Simulation summary

## Cs₂NbVS₄ in P-6m2, #187
DFT (r2SCAN) results
conventional cell volume (Z = 1): 176.2 Å³

## Co3Ni5 in P2/m
DFT (r2SCAN) results
volume of the conventional unit cell (Z = 1): 84.72 Å³

## CdZn in P-6m2, #187
PW91 results
unit cell volume: 38.21 Å³
number of formula units Z: 1
volume per atom: 19.11 Å³

## Ca6Si2O in Fm-3m
hybrid DFT (HSE06) results
cell volume: 874.6 Å³
number of formula units Z: 4

## rock-salt indium mononitride in Fm-3m, #225
DFT-PBEsol results
volume of the conventional unit cell (8 atoms): 100.4 Å³
volume per atom: 12.55 Å³

## Mn5Au7 in C2/m
DFT-PBEsol results
unit cell volume: 378.0 Å³
number of formula units Z: 2

## Mg2SSe in P3m1
DFT-PBEsol results
volume of the conventional unit cell (4 atoms): 97.06 Å³

## Sr5Nb4O15 in P-3c1
r2SCAN+rVV10 results
unit cell volume: 632.2 Å³
number of formula units Z: 2

## GeBrF in Pna21
DFT (r2SCAN) results
unit-cell volume (12 atoms): 298.4 Å³

## Ti₇Ge₁₆O₄₅(TeO₃) in P1, #1
hybrid DFT (HSE06) results
unit cell volume: 944.6 Å³
number of formula units Z: 1

## cubic calcium ruthenium trioxide in Pm-3m, #221
HSE12s results
unit cell volume (5 atoms): 57.18 Å³
volume per atom: 11.44 Å³

## SrSc₅In₃ in P6₃/mcm, #193
DFT (r2SCAN) results
conventional cell volume: 448.2 Å³
number of atoms in the cell: 18
volume per atom: 24.90 Å³

## ZrReSe₄ in C2/m, #12
r2SCAN+rVV10 results
unit-cell volume: 543.7 Å³
number of atoms in the cell: 24

## β-trimagnesium diarsenide
AM05 results
cell volume (Z = 1): 105.3 Å³

## GdFeGe₂ in Cmcm, #63
hybrid DFT (HSE06) results
remark: doubtful: it relaxed to a cell whose proportions differ from the given one's by over 8%
unit-cell volume: 312.3 Å³
number of formula units Z: 4
volume per atom: 19.52 Å³

## BaU₂O₆ in Fm-3m, #225
r2SCAN+U results
volume of the unit cell (Z = 4): 635.4 Å³

## MgAuBi in P6₃/mmc, #194
DFT (LDA) results
unit-cell volume (6 atoms): 131.0 Å³
volume per atom: 21.84 Å³

## Tl3AsSe3 in R3m
DFT (LDA) results
cell volume (hexagonal axes, 21 atoms): 564.0 Å³

## ordered Sc₀.₅Al₀.₅N in P3m1, #156
optB88-vdW results
cell volume: 100.8 Å³
number of atoms in the cell: 8
volume per atom: 12.60 Å³

## ordered MgS₀.₄Se₀.₆ in I-4m2, #119
DFT-PBE results
cell volume V: 506.5 Å³
number of atoms in the cell: 20
volume per atom: 25.32 Å³

## CuCo₂O₄ (copper cobaltite) in Fd-3m, #227
DFT-PBE results
conventional cell volume: 536.2 Å³
number of formula units Z: 8

## Sb₂Se₂Te in R3m, #160
DFT (LDA) results
volume of the conventional unit cell (hexagonal axes): 416.2 Å³
number of formula units Z: 3

## CaIn2CdCl6 in R3
PET-OMAD-S (machine-learned potential) results
unit cell volume (hexagonal axes, Z = 3): 835.6 Å³

## Li₂Zn(CO₃)₂ in P-1, #2
r2SCAN+rVV10 results
cell volume V (11 atoms): 101.2 Å³
volume per atom: 9.200 Å³